{"formula": "CaNi4O8", "sg": "R-3m", "xc": "PBEsol+DMFT at 600 K, paramagnetic", "maximum root-mean-square z component of the instantaneous local moment in DMFT [μB]": 1.84, "maximum persistent local moment μ_loc (one Cartesian component, paramagnetic DMFT) [μB]": 1.78, "charge gap of the paramagnetic DMFT solution [eV]": 0.8}